First-principles data

formula & symmetry & theory & result \\
\hline
Ba2 F1 N2 & No. 15 & PET-MAD-S 1.6 (machine-learned potential) & conventional cell volume 427.3 Å³; number of formula units Z 4 \\
LaAuS2 & Pmma & r²SCAN+SOC & unit cell volume 203.4 Å³; number of atoms in the cell 8 \\